{"compound": "Cu₂CdGeTe₂S₂", "space_group": "C2, #5", "system": "substitutional Li impurity at the Cd site (LiCd), in the growth that favours it most", "method": "r2SCAN with HSE06 band edges", "formation energy with Fermi level in mid gap [eV]": 0.20}
{"compound": "BaGa2Se4", "space_group": "Cccm", "system": "Si on Ga's site, in the growth that favours it most", "method": "r2SCAN+rVV10 with HSE06 band edges", "remark": "further charges may be stable", "formation energy with Fermi level in mid gap [eV]": 0.15}
{"compound": "HgCd₂Te₂Se", "space_group": "Cmc2₁, #36", "system": "substitutional Li impurity at the Cd site (LiCd), in the growth that favours it most", "method": "r2SCAN+rVV10 with HSE06 band edges", "formation energy with Fermi level in mid gap [eV]": 0.46}
{"compound": "HfOS", "space_group": "P2₁3, #198", "system": "interstitial S (Sᵢ), in the growth that favours it most", "method": "r2SCAN with HSE06 band edges", "formation energy with Fermi level in mid gap [eV]": 3.73}
{"compound": "ZrNiSn half-Heusler", "system": "substitutional C impurity at the Sn site (CSn), in the growth that favours it most", "method": "r2SCAN with HSE06 band edges", "formation energy with Fermi level in mid gap [eV]": 4.62}
{"compound": "TiSi₂O₆", "space_group": "C2/c, #15", "system": "substitutional Cl impurity at the O site (ClO), site 8f at 0.14 0.24 0.22, in the growth that favours it most", "method": "r2SCAN with HSE06 band edges", "remark": "further charges may be stable", "formation energy with Fermi level in mid gap [eV]": 0.26}
{"compound": "InSbO₄", "space_group": "P2₁/c, #14", "system": "O-site vacancy (VO), site 4e at 0.17 0.17 0.37, in the growth that favours it most", "method": "r2SCAN with HSE06 band edges", "remark": "further charges may be stable", "formation energy with Fermi level in mid gap [eV]": 0.03}
{"compound": "Bi₂ZnZrO₆", "space_group": "R3, #146", "system": "substitutional Al impurity at the Zr site (AlZr), in the growth that favours it most", "method": "r2SCAN with HSE06 band edges", "formation energy with Fermi level in mid gap [eV]": -0.07}
{"compound": "1T-HfS₂", "system": "substitutional Zr impurity at the Hf site (ZrHf), in the growth that favours it most", "method": "r2SCAN+rVV10 with HSE06 band edges", "formation energy with Fermi level in mid gap [eV]": 0.04}
{"compound": "La₂ScAlO₆", "space_group": "P2₁/c, #14", "system": "substitutional N impurity at the O site (NO), site 4e at 0.33 0.23 0.04, in the growth that favours it most", "method": "r2SCAN with HSE06 band edges", "remark": "further charges may be stable", "formation energy with Fermi level in mid gap [eV]": 1.19}
{"compound": "orthorhombic SiAs₂", "system": "substitutional Sn impurity at the As site (SnAs), site 4h at 0.1 0.61 0.5, in the growth that favours it most", "method": "r2SCAN+rVV10 with HSE06 band edges", "formation energy with Fermi level in mid gap [eV]": 0.61}
{"compound": "Zn2TeSe", "space_group": "Cm", "system": "Se vacancy, site 2a at 0.93 0 0.29, in the growth that favours it most", "method": "r2SCAN+rVV10 with HSE06 band edges", "formation energy with Fermi level in mid gap [eV]": 2.16}
{"compound": "chalcopyrite ZnGeAs2", "space_group": "I-42d", "system": "O on As's site, in the growth that favours it most", "method": "r2SCAN with HSE06 band edges", "formation energy with Fermi level in mid gap [eV]": 1.82}
{"compound": "LiPrO₂", "space_group": "P2₁/c, #14", "system": "O-site vacancy (VO), site 4e at 0.07 0.63 0.8, in the growth that favours it most", "method": "r2SCAN with HSE06 band edges", "formation energy with Fermi level in mid gap [eV]": -0.86}
{"compound": "paralstonite BaCa(CO₃)₂", "system": "O-site vacancy (VO), site 6g at 0.19 0.51 0.64, in the growth that favours it most", "method": "r2SCAN with HSE06 band edges", "remark": "further charges may be stable", "formation energy with Fermi level in mid gap [eV]": 1.96}
{"compound": "Mg₃Te₂Se", "space_group": "Cc, #9", "system": "Se-site vacancy (VSe), in the growth that favours it most", "method": "r2SCAN+rVV10 with HSE06 band edges", "remark": "further charges may be stable", "formation energy with Fermi level in mid gap [eV]": 1.70}